DFT results

Calculations on tetragonal VCu$_{2}$Te$_{4}$ [P$\bar{4}$2m] with SCAN+rVV10 yield a V/N of 27.0 Å3/atom.
With r2SCAN shifted to the HSE06 gap, we obtain for Na5CuO4 [P4/nmm] an ordinary index n$_{o}$ at 589 nm (E ⊥ c) of 2.12 and an index of refraction along c at a wavelength of 589 nm of 1.68.
With r2SCAN+U, we obtain for orthorhombic NiY$_{2}$SrO$_{5}$ [P2$_{1}$2$_{1}$2$_{1}$] an E$_{form}$ of -3.12 eV/atom.
Calculations on tetragonal NiMgF$_{4}$ [I4$_{1}$md] with r2SCAN+U yield a spacing between the uppermost valence band and the next one of like spin of 0.01 eV.
Calculations on triclinic C$_{8}$H$_{10}$N$_{4}$O$_{2}$ [P$\bar{1}$] with r2SCAN+rVV10 shifted to the HSE06 gap yield a computed absorption onset relative to the band gap of 0.03 eV, a photon energy at which the direct absorption coefficient reaches 10 μm⁻¹ of 2.56 eV, an α$_{direct}$ at λ = 589 nm of 0.00 per μm and a limiting efficiency of a 0.5-micrometre-thick solar cell based on the direct absorption spectrum of 11.4 %.
Calculations on orthorhombic Ti$_{3}$HfSr$_{4}$O$_{12}$ [Cmmm] with r2SCAN meta-GGA yield an occupation n_5d per Hf atom of 1.8, a Hf 5d-band center vs. VBM (occupied states) of -3.45 eV, an occupation n_3d per Ti atom of 2.0, a Ti 3d-band center vs. VBM (occupied states) of -3.27 eV, an occupation n_2p per O atom of 5.1 and an O 2p-band center vs. VBM (occupied states) of -2.21 eV.
Calculations on hexagonal Ir$_{3}$Y$_{7}$ [P6$_{3}$mc] with r2SCAN meta-GGA yield a ⟨ε$_{2}$^inter⟩ (800–2500 nm) of 42.
With r2SCAN+U, we obtain for tetragonal RhFeTeO$_{6}$ [P4$_{2}$nm] a net spin moment of 0.00 μ_B/atom.